C13H9NSe [P212121]; rVV10; cell volume V 1006 Å³; number of atoms in the cell 96
Zr6FeBi2 [P-62m]; r²SCAN; cell volume V 200.9 Å³; number of atoms in the cell 9
La2Al2Te [R-3m]; mBEEF; cell volume V (hexagonal axes, Z = 3) 431.4 Å³
Na2SrSnI6 [R3]; r²SCAN; cell volume V (hexagonal axes, 30 atoms) 1246 Å³
Ag4Bi3SbO4S4 [I4mm]; SevenNet-l3i5+D3(BJ) (machine-learned potential); cell volume V 551.3 Å³; number of atoms in the cell 32; volume per atom 17.23 Å³
Co6PtNi [P-6m2]; EAM (force field); cell volume V (Z = 1) 90.81 Å³
SrCaGe2TeS3 [Pm]; PBEsol; cell volume V 198.1 Å³; number of formula units Z 1
TlIn2P3 [P3m1]; PBE+D3(BJ); cell volume V (6 atoms) 158.8 Å³; volume per atom 26.47 Å³
NiAs-type zirconium monotelluride; r²SCAN; cell volume V 96.47 Å³; number of atoms in the cell 4
MgGe3S2Se2 [R-3m]; HSE06; cell volume V (hexagonal axes, 24 atoms) 493.9 Å³
full-Heusler Ru2MnGe; PBE0; cell volume V (Z = 4) 213.4 Å³; volume per atom 13.34 Å³
Fe7Co2Al3 [Cm]; EAM (force field); cell volume V 297.1 Å³; number of atoms in the cell 24
KGdSe4 [P4/nbm]; r²SCAN; cell volume V 328.8 Å³; number of atoms in the cell 12
Ag3SbS4 [P-43m]; r²SCAN; cell volume V (8 atoms) 194.0 Å³
BaLaPd6Au4 [Immm]; PBEsol; cell volume V 464.4 Å³; number of atoms in the cell 24; volume per atom 19.35 Å³
La2BiAlO6 [I4/m]; PBEsol; cell volume V 269.0 Å³; number of atoms in the cell 20